When ZrGe$_2$O$_6$ [P4$_2$/mnm] is calculated with r2SCAN, the electronic part of the relative permittivity at the r²SCAN level is 4.34. We ran r2SCAN+rVV10 on TbHg(110)/Mg$_3$Nb$_6$O$_{11}$(11$\bar{2}$0) and found that its minimum atom–atom distance between film and substrate is 2.13 Å and its dipole potential step across the interface is 0.22 eV. We ran PBEsol on Cu$_2$InGaTe$_4$ [Pmm2] and found that its mean atomic volume is 28.1 Å3/atom. We ran r2SCAN shifted to the HSE06 gap on LaMg$_2$MnN$_4$ [Pmn2$_1$] and found that its refractive index for 589 nm light polarised parallel to the a-axis is 2.90, its refractive index n along [010] at λ = 589 nm is 2.94 and its real part of the refractive index for E ∥ c at 589 nm is 2.99. When LiSrAsO4 [P31c] is calculated with r2SCAN, the K$_0$ is 67 GPa. We ran r2SCAN + spin-orbit coupling on SrAg2SnSe2S2 [C2] (remark: The undoped crystal's own electrons and holes change the coefficient by 10 μV/K or more up to 10¹⁸ per cm³ at 600 K and up to 10¹⁹ at 900 K, and the second set's often at heavier doping and lower temperature too. Those values hang on the gap, and on giving electrons and holes the same relaxation time. r2SCAN usually makes a gap too narrow. HSE06 gives these bands a gap of 0.83 eV) and found that its thermoelectric power of the undoped crystal along its least conducting principal axis at 300 K is -261 μV K⁻¹, its thermoelectric power of the undoped crystal along its least conducting principal axis at 600 K is -153 μV K⁻¹ and its thermoelectric power of the undoped crystal along its least conducting principal axis at 900 K is -106 μV K⁻¹. We ran r2SCAN on TaIr [Pmma] and found that its electronic density of states near the Fermi level (within about 0.4 eV) is 0.723 states/eV per atom. When the $\mathrm{v_{Mg}}$ defect in Mg$_2$CdZnSe$_4$ [I$\bar{4}$2m] is calculated with r2SCAN+rVV10 with HSE06 band edges (remark: further charges may be stable), the ZPL energy for electron capture by the -1 charge state is 1.17 eV, the d$_{FC}$ (electron capture, initial charge state -1) is 0.50 eV, the average vibrational quantum for electron capture by a centre of charge -1 is 21 meV, the lower limit of the Huang-Rhys parameter for electron capture at q = -1 is 24.2, the classical electron capture barrier ΔE$_b$ (initial charge -1) is 0.22 eV and the photoluminescence peak energy for radiative recombination of a conduction-band electron with the defect in charge state -1 is 0.67 eV. When LaY$_{17}$Bi$_6$O$_{36}$ [P1] is calculated with r2SCANh, the E$_{form}$ is -3.14 eV per atom. When RaFe$_2$Se$_3$ [Pm] is calculated with r2SCAN+rVV10, the E_above_hull is 0.0 meV atom⁻¹, the cohesion energy is 4.35 eV per atom, the crystallographic density D$_x$ is 6.24 g/cm3 and the E$_{form}$ (SOC) is -1.074 eV per atom. When Ta$_2$V$_3$Mn [R$\bar{3}$m] (at the lattice parameters of Zr$_2$V$_3$Mn) is calculated with PBEsol (remark: without LO-TO splitting), the ω$_{max}$(Γ) is 363 cm⁻¹. We ran PBEsol+DMFT on NbAlC [P4/nmm] and found that its long-time d-shell moment in the paramagnet (maximum over sites) is 0.052 μ_B and its maximum instantaneous local moment of a d shell is 1.671 μ_B. We ran HSE06 on RaEu$_2$NiO$_5$ [Immm] and found that its size of the largest magnetic moment inside any europium atomic sphere is 5.90 μ_B and its size of the largest magnetic moment inside any nickel atomic sphere is 1.64 μ_B. When In$_6$Te$_3$Se$_2$S [P1] is calculated with rVV10, the hole conductivity effective mass (directional harmonic mean) is 0.239 m0, the polycrystalline shear modulus in the Voigt-Reuss-Hill approximation is 13.99 GPa, the modulus of elasticity (Hill average) is 35.44 GPa, the maximum zone-centre vibrational frequency of the computational cell is 230.1 cm⁻¹, the alloy formation enthalpy from the Cm parent compounds In$_2$TeSe and In$_2$TeS is -0.145 meV atom⁻¹ and the Hill-averaged Poisson ratio is 0.267. We ran HSE06 + spin-orbit coupling on hole transport in Ba$_2$CaMgAl$_2$F$_{14}$ [C2/c] (remark: The holes are so heavy that they may hop rather than move in bands, which the calculation assumes) and found that its thermopower at 900 K for a doping level of 1e+18 cm⁻³ is 838 μV K⁻¹, its thermopower at 900 K for a doping level of 1e+19 cm⁻³ is 640 μV K⁻¹, its thermopower at 900 K for a doping level of 1e+20 cm⁻³ is 441 μV K⁻¹ and its thermopower at 900 K for a doping level of 1e+21 cm⁻³ is 241 μV K⁻¹. We ran HSE03 on ordered Zr$_{0.25}$Ti$_{0.75}$C [Cmmm] and found that its calculated bandgap energy is 0.00 eV.